Computed values

r²SCAN+U gives FeNi₂AsO₆ (space group R3) an in-plane (ab) electron effective mass of 8.2 m_0.

r²SCAN+rVV10 predicts that 2H-CrSe₂ (at 300 K) has a lattice thermal conductivity κ_L of 28 W m-1 K-1, a lattice thermal conductivity without isotope scattering of 30 W m-1 K-1, a lattice thermal conductivity κ_L for 100 nm grains of 13 W m-1 K-1, a lattice thermal diffusivity α_L of 15 mm²/s, an isochoric heat capacity per unit volume of 1.90 MJ/(m³ K) and a C_v-weighted anharmonic phonon linewidth as % of frequency of 0.77.

r²SCAN predicts that TiHg2Cd (space group P4/mmm) has a CIE L* of 74, a CIELAB a* of 2, a b* value of -4 and a CIELAB chroma of 4.

r²SCAN gives Ni2In-type EuH₂ a Eu 5d partial density of states at the Fermi level per eV per Eu atom of 0.071, a Eu 4f partial density of states at the Fermi level per eV per Eu atom of 0.10 and a H 1s partial density of states at the Fermi level per eV per H atom of 0.006.